{"compound": "hexagonal NiSrO3", "method": "r2SCAN+U", "remark": "has imaginary modes; without LO-TO splitting", "highest-frequency Γ mode without LO–TO splitting [cm-1]": 679}
{"compound": "Pd3AuSn", "space_group": "C2/c", "method": "DFT (r2SCAN)", "palladium 4d density of states at the Fermi energy per eV per palladium atom": 0.29, "gold 5d density of states at the Fermi energy per eV per gold atom": 0.13, "tin 5s density of states at the Fermi energy per eV per tin atom": 0.11, "tin 5p density of states at the Fermi energy per eV per tin atom": 0.43}
{"compound": "VNb4Te4", "space_group": "#8", "method": "DFT (r2SCAN)", "largest atom-resolved magnetic moment [μB]": 1.88, "saturation magnetisation μ_0M_s [T]": 0.00, "min(E_non-FM) − E_FM [meV per magnetic atom]": -31}
{"compound": "a-Zr0.7Nb0.3O2.15/4H-SiC", "method": "r2SCAN with hybrid band edges", "remark": "a learned potential made the glass; this method failed a lab check: barrier for electrons", "conduction-band offset ΔE_c (Zr0.7Nb0.3O2.15 minus 4H-SiC) [eV]": -0.079}
{"compound": "FeYGe2O7", "space_group": "#12", "method": "hybrid DFT (HSE06)", "max. abs. magnetic moment per Fe atom (within atomic spheres) [μB]": 4.05}
{"compound": "Ge2P2S6", "space_group": "#14", "method": "DFT (r2SCAN)", "single-crystal elastic constant C44 [GPa]": 21.1, "single-crystal elastic constant C55 [GPa]": 19.0, "single-crystal elastic constant C66 [GPa]": 14.7, "single-crystal elastic constant C15 [GPa]": -4.7, "single-crystal elastic constant C25 [GPa]": 1.1, "single-crystal elastic constant C35 [GPa]": 4.2}
{"compound": "CoMnTa4", "space_group": "#97", "method": "DFT (r2SCAN)", "theoretical E_gap with SO coupling [eV]": 0.00}
{"compound": "ZnCaP14", "space_group": "#62", "method": "DFT (r2SCAN)", "cohesion energy [eV atom⁻¹]": 3.45, "D_calc [g/cc]": 2.73}
{"compound": "Ni3PtGe4", "space_group": "#6", "system": "+4.5% uniaxial strain along [010]", "method": "DFT (r2SCAN)", "longest Pt bond length in the first coordination shell [angstrom]": 2.938, "strain averaged over the two transverse directions [%]": -1.566}
{"compound": "K4ThO4", "space_group": "C2/m", "method": "DFT (r2SCAN)", "electron effective mass m_n* (density of states) [m_e]": 0.78, "N_c at 300 K [cm⁻³]": 1.7e+19, "energy distance from the lowest conduction band to the next [eV]": 2.82, "m_h* [m_e]": 7.0, "density-of-states mass m_d* for holes [m_e]": 7.2, "hole effective density of states (Nv) at 300 K [cm⁻³]": 4.9e+20}
{"compound": "Al2SrS4", "space_group": "#70", "method": "a calculation of Ce³⁺'s light (r2SCAN+U ΔSCF and a learned potential's force constants)", "width of each of the two Ce³⁺ emission bands at 300 K [meV]": 121}
{"compound": "thoreaulite (Ta2SnO6)", "method": "DFT (r2SCAN)", "mean Bader charge on tin atoms [e]": 1.51, "mean Bader charge on tantalum atoms [e]": 3.03, "mean Bader charge on oxygen atoms [e]": -1.26}
{"compound": "Y3P2Bi", "space_group": "#164", "method": "hybrid DFT (HSE06)", "DOS within ~0.4 eV of E_F [states/eV per atom]": 0.170}
{"compound": "MoS2 (0001) (R3m)/Mg2Sn (111) (Fm-3m) stack", "method": "r2SCAN+rVV10", "work of separation W_sep [J/m^2]": 0.509, "shortest nearest-neighbour distance across the interface [angstrom]": 2.67, "interfacial dipole shift [eV]": 1.20}
{"compound": "AuSc15O40Se8", "space_group": "#1", "method": "DFT (r2SCAN)", "volume [Å³/atom]": 13.5}
{"compound": "SnMn4S8", "space_group": "#166", "method": "DFT (r2SCAN)", "minimum manganese–sulfur bond distance d_min [angstrom]": 2.38, "minimum tin–sulfur bond distance d_min [angstrom]": 2.70}
{"compound": "Nb4GeC2", "space_group": "Cmcm", "method": "DFT (r2SCAN)", "ΔH_f [eV atom⁻¹]": -0.61}
{"compound": "C5F3BrOS", "space_group": "#14", "method": "HSE06+D3", "volume [Å³/atom]": 16.9}
{"compound": "CuPdFe", "space_group": "#12", "method": "DFT (r2SCAN)", "remark": "metallic, and in good metals electrons carry most of the heat", "B/G": 2.95, "speed of sound (longitudinal) [km s⁻¹]": 5.09, "transverse sound velocity [km s⁻¹]": 2.46, "v_m [km s⁻¹]": 2.77, "Θ_D [K]": 351, "κ_L,min [W/mK]": 1.0}
{"compound": "PdPt2Sb", "space_group": "#123", "method": "DFT (r2SCAN)", "remark": "metallic, and in good metals electrons carry most of the heat", "B/G": 10.4, "speed of sound (longitudinal) [km s⁻¹]": 3.73, "transverse sound velocity [km s⁻¹]": 1.09, "v_m [km s⁻¹]": 1.24, "Θ_D [K]": 145, "κ_L,min [W/mK]": 0.51}
{"compound": "Ca2Sn4BiSb3", "space_group": "Pm", "method": "DFT-PBEsol", "ΔH_f [eV atom⁻¹]": -0.36}
{"compound": "Nb5SrO8", "space_group": "#83", "method": "DFT (r2SCAN)", "free-carrier plasma frequency [eV]": 2.37, "root mean square (RMS) electron velocity on the Fermi surface [×10⁵ m/s]": 4.66, "ρ_0 × λ [×10⁻¹⁶ Ω m²]": 42.1, "minimum plasma frequency [eV]": 2.17, "ω_p,max [eV]": 2.73, "best-axis ρλ [×10⁻¹⁶ Ω m²]": 36.9}
{"compound": "Pt5Se4", "space_group": "#14", "system": "neutral Se vacancy (V_Se), Se-rich", "method": "DFT (r2SCAN)", "formation enthalpy [eV]": 2.49}
{"compound": "InVO4", "space_group": "Cmcm", "system": "In on V's site", "method": "r2SCAN with HSE06 band edges", "number of singly occupied orbitals in the +3 charge state": 1, "number of singly occupied orbitals in the +2 charge state": 2, "number of singly occupied orbitals in the +1 charge state": 1, "number of singly occupied orbitals in the 0 charge state": 0.00, "number of singly occupied orbitals in the -2 charge state": 0.00}